crystal & space group & method & result \\
\hline
TiWRu$_6$ & P4/mmm & PET-OMAD-S (machine-learned potential) & volume of the conventional unit cell (Z = 1) 110.7 Å³ \\
In$_4$Al$_3$As$_2$Sb$_5$ & R3m & DFT-PBEsol & volume of the conventional unit cell (hexagonal axes) 1275 Å³; number of formula units Z 3 \\